Simulation summary

formula & space group & theory & remark & result \\
\hline
Ta2MoWSi2C6 & Cm & PET-OMAD-S (machine-learned potential) & - & unit-cell volume 295.9 Å³; number of atoms in the cell 24 \\
HgAl2Te4 & P-42m & HSE06 & - & volume of the conventional unit cell (Z = 1) 228.9 Å³; volume per atom 32.70 Å³ \\
Zr3N2O3 & Cmc2_1 & PBE & - & unit-cell volume (Z = 4) 462.2 Å³; volume per atom 14.44 Å³ \\
Eu2GaGe3 & P-3m1 & r2SCAN & - & cell volume V (Z = 2) 281.5 Å³ \\
Al5P2AsN2 & I-4m2 & LDA & - & unit cell volume 313.1 Å³; number of formula units Z 2 \\
TcIn26P26Se & F-43m & r2SCAN+rVV10 & - & cell volume 5484 Å³; number of atoms in the cell 216; volume per atom 25.39 Å³ \\
V15MoC8 & Cm & r2SCAN & - & unit cell volume 521.8 Å³; number of atoms in the cell 48; volume per atom 10.87 Å³ \\
NbSiAs & P4/nmm & PBE & - & unit cell volume 97.98 Å³; number of atoms in the cell 6 \\
GaNbO4 & I-4m2 & PBEsol & - & unit cell volume (Z = 2) 146.0 Å³; volume per atom 12.16 Å³ \\
TiNbBi & P4/nmm & PET-OMat-S (machine-learned potential) & - & cell volume (Z = 2) 120.7 Å³ \\
UNiIr2 & P4/mmm & r2SCAN & - & conventional cell volume (Z = 1) 62.40 Å³ \\
Mn3Rh & Pm-3m & HSE06 & doubtful: a missing or small moment may come from starting with too little spin, or none & cell volume (Z = 1) 44.55 Å³ \\
BN & Fmm2 & GFN1-xTB (tight binding) & - & cell volume 74.29 Å³; number of formula units Z 4 \\
FeVO3 & R3c & r2SCAN+rVV10 & - & unit cell volume (hexagonal axes, 30 atoms) 298.4 Å³ \\
Mg2HgO3 & P-3m1 & r2SCAN+rVV10 & - & unit cell volume (Z = 1) 70.92 Å³; volume per atom 11.82 Å³ \\
Au3Cd2 & C2/m & PBEsol & - & conventional cell volume 179.0 Å³; number of formula units Z 2 \\
Zr2NbO2N3 & Cmcm & HSE06 & - & cell volume V 439.4 Å³; number of formula units Z 4 \\
Tl6TeO6 & R-3 & PET-OMat-S (machine-learned potential) & - & unit-cell volume (hexagonal axes) 926.1 Å³; number of formula units Z 3 \\
Mn2AuIn & P4/mmm & MACE-MPA-0 (machine-learned potential) & - & unit cell volume 68.41 Å³; number of formula units Z 1 \\
HgMnSi & F-43m & r2SCAN & not the ground state & volume of the conventional unit cell 243.3 Å³; number of formula units Z 4 \\
InGa2Al3As6 & Pm & PBEsol & - & unit cell volume (Z = 1) 283.2 Å³; volume per atom 23.60 Å³ \\
LiCeAc2S5 & Cmc2_1 & r2SCAN & - & unit cell volume (36 atoms) 894.2 Å³ \\
Re3Se2Te4 & P-6m2 & rVV10 & - & cell volume (9 atoms) 232.4 Å³; volume per atom 25.82 Å³ \\
Sr2MgBi2 & Cmc2_1 & r2SCAN+rVV10 & - & volume of the conventional unit cell (20 atoms) 705.2 Å³ \\